DFT results

Crystal & Theory & Remark & Result & experiment \\
\hline
Sb(0001) on CaWO4(001) (scheelite structure) & r2SCAN+rVV10 with HSE06 band edges & - & n-type Schottky barrier height 1.22 eV & - \\
film of fcc Al(110) on monoclinic GeS$_{2}$(001) & r2SCAN+rVV10 with HSE06 band edges & this method failed a lab check: a barrier's change between two metals on one substrate & n-type Schottky barrier height 1.07 eV; p-type Schottky barrier height 2.39 eV & - \\
film of tetragonal Hf$_{2}$Si(101) on orthorhombic ZnSiN$_{2}$(010) & r2SCAN+rVV10 with HSE06 band edges & this method failed a lab check: a barrier's change between two metals on one substrate & n-type Schottky barrier height 2.35 eV; p-type Schottky barrier height 2.53 eV & - \\
Tl(0001) on La2SiO5(−101) (X1 oxyorthosilicate structure) & r2SCAN+rVV10 with HSE06 band edges & - & n-type Schottky barrier height 2.54 eV & - \\
TaGe2 on Si(111) & r2SCAN with HSE06 band edges & - & n-type Schottky barrier height 0.537 eV; p-type Schottky barrier height 0.582 eV & - \\
a-BeO gate dielectric on InP & r2SCAN with hybrid band edges & a learned potential made the glass; this method failed its lab check & electron barrier height 4.025 eV; hole barrier height 2.981 eV & - \\
a-Hf$_{0.8}$Al$_{0.2}$O$_{1.63}$N$_{0.18}$ gate dielectric on 4H-SiC & r2SCAN with hybrid band edges & a learned potential made the glass; this method failed a lab check: barrier for electrons & electron barrier height 0.699 eV & - \\
IrSi/diamond(111) contact & r2SCAN with HSE06 band edges & this method failed its lab check & n-type Schottky barrier height 4.59 eV; p-type Schottky barrier height 0.71 eV & - \\
Er$_{3}$Si$_{5}$/InAlP$_{2}$(110) contact & r2SCAN with HSE06 band edges & this method failed a lab check: a barrier's change between two contacts on one III–V crystal; this method failed a lab check: a barrier's change between two nitrides or other such compounds on Si or Ge; 4f levels left out & n-type Schottky barrier height 1.08 eV; p-type Schottky barrier height 1.16 eV & - \\
Fd-3m ZrMo2(110) on Fm-3m CsH(110) & r2SCAN+rVV10 with HSE06 band edges & this method failed a lab check: a barrier's change between two metals on one substrate & n-type Schottky barrier height 0.46 eV; p-type Schottky barrier height 2.76 eV & - \\
P63/mmc Lu(10-10) on Pmn21 Ag3PS4(110) & r2SCAN+rVV10 with HSE06 band edges & this method failed a lab check: a barrier's change between two metals on one substrate & n-type Schottky barrier height 1.04 eV; p-type Schottky barrier height 1.26 eV & - \\
film of bcc Nb(100) on HfO$_{2}$(010) (Pbca) & r2SCAN+rVV10 with HSE06 band edges & this method failed a lab check: a barrier's change between two metals on one substrate & n-type Schottky barrier height 1.20 eV; p-type Schottky barrier height 4.81 eV & - \\
Pm-3m PrB6(111) on Pnma GeSe(100) & r2SCAN+rVV10 with HSE06 band edges & this method failed a lab check: a barrier's change between two metals on one substrate; 4f levels left out & n-type Schottky barrier height 0.617 eV; p-type Schottky barrier height 0.714 eV & - \\
TiSi/Si(001) contact, with Er segregation & r2SCAN with HSE06 band edges & this method failed its lab check; 4f levels left out & n-type Schottky barrier height 0.35 eV; p-type Schottky barrier height 0.77 eV & - \\
Cu/ZnTe(110) contact & r2SCAN with HSE06 band edges & this method failed a lab check: a barrier's change between two contacts on one III–V crystal; this method failed a lab check: a barrier's change between two nitrides or other such compounds on Si or Ge & n-type Schottky barrier height 1.06 eV; p-type Schottky barrier height 0.90 eV & - \\
film of cubic Sc$_{3}$InN(100) on trigonal BaMg$_{2}$As$_{2}$(10$\bar{1}$1) & r2SCAN+rVV10 with HSE06 band edges & this method failed a lab check: a barrier's change between two metals on one substrate & n-type Schottky barrier height 0.16 eV; p-type Schottky barrier height 1.42 eV & - \\
film of hexagonal WC(10$\bar{1}$0) on tetragonal TeO$_{2}$(101) & r2SCAN+rVV10 with HSE06 band edges & this method failed a lab check: a barrier's change between two metals on one substrate & n-type Schottky barrier height 1.93 eV; p-type Schottky barrier height 2.20 eV & - \\
Au(111)/Ti-ended PbTiO$_{3}$(100) & r2SCAN+rVV10 with HSE06 band edges & - & n-type Schottky barrier height 1.53 eV & - \\
PdAs$_{2}$/CdS(10$\bar{1}$0) contact & r2SCAN with HSE06 band edges & this method failed its lab check & n-type Schottky barrier height 0.27 eV; p-type Schottky barrier height 1.89 eV & - \\
Er$_{3}$Si$_{5}$/GaAs(110) contact & r2SCAN with HSE06 band edges & this method failed a lab check: a barrier's change between two contacts on one III–V crystal; this method failed a lab check: a barrier's change between two nitrides or other such compounds on Si or Ge; 4f levels left out & n-type Schottky barrier height 0.23 eV; p-type Schottky barrier height 1.00 eV & - \\
ZrBi/GaN(0001) contact & r2SCAN with HSE06 band edges & this method failed its lab check & n-type Schottky barrier height 0.54 eV; p-type Schottky barrier height 2.61 eV & - \\
film of hexagonal TaSi$_{2}$(0001) on hexagonal MoTe$_{2}$(0001) & r2SCAN+rVV10 with HSE06 band edges & this method failed a lab check: a barrier's change between two metals on one substrate & n-type Schottky barrier height 0.28 eV; p-type Schottky barrier height 0.93 eV & - \\
In(101) on TiO2(101) (rutile structure) & r2SCAN+rVV10 with HSE06 band edges & - & n-type Schottky barrier height 0.33 eV & - \\
Al(111)/corundum-structured Al$_{2}$O$_{3}$(0001) & r2SCAN+rVV10 with HSE06 band edges & - & n-type Schottky barrier height 4.41 eV & Al on Al2O3: Schottky barrier for electrons = 1.49 eV (film, lower-barrier interface of thin Al-Al2O3-Al sandwich, corrected for Schottky lowering, internal photoemission) \\
MoIr$_{3}$/GaN(000$\bar{1}$) contact & r2SCAN with HSE06 band edges & this method failed its lab check & n-type Schottky barrier height 2.56 eV; p-type Schottky barrier height 0.59 eV & - \\
Hf/CdSe(10$\bar{1}$0) contact & r2SCAN with HSE06 band edges & this method failed a lab check: a barrier's change between two contacts on one III–V crystal; this method failed a lab check: a barrier's change between two nitrides or other such compounds on Si or Ge & n-type Schottky barrier height 0.08 eV; p-type Schottky barrier height 1.33 eV & - \\
TiCu$_{2}$Al/6H-SiC(000$\bar{1}$) contact & r2SCAN with HSE06 band edges & this method failed its lab check & n-type Schottky barrier height 1.28 eV; p-type Schottky barrier height 1.63 eV & - \\
film of cubic HoTe(100) on cubic BaZrO$_{3}$(100) & r2SCAN+rVV10 with HSE06 band edges & this method failed a lab check: a barrier's change between two metals on one substrate; 4f levels left out & n-type Schottky barrier height 0.0608 eV; p-type Schottky barrier height 4.62 eV & - \\
film of orthorhombic SrSn(010) on rhombohedral Ba$_{3}$As$_{2}$O$_{8}$(0001) & r2SCAN+rVV10 with HSE06 band edges & this method failed a lab check: a barrier's change between two metals on one substrate & n-type Schottky barrier height 0.55 eV; p-type Schottky barrier height 5.72 eV & - \\
film of δ-NbN(100) on orthorhombic Ag$_{2}$BaSnS$_{4}$(001) & r2SCAN+rVV10 with HSE06 band edges & this method failed a lab check: a barrier's change between two metals on one substrate & n-type Schottky barrier height 0.0592 eV; p-type Schottky barrier height 1.26 eV & - \\
1L MoSSe (Se side down) on an IrO$_{2}$(110) electrode & r2SCAN+rVV10 with HSE06 band edges & this method failed a lab check: a barrier's change between two contacts, against spectra & n-type Schottky barrier height 1.78 eV; p-type Schottky barrier height 0.168 eV & - \\
Pd(001)/SrF$_{2}$(111) & r2SCAN+rVV10 with HSE06 band edges & - & n-type Schottky barrier height 4.11 eV & - \\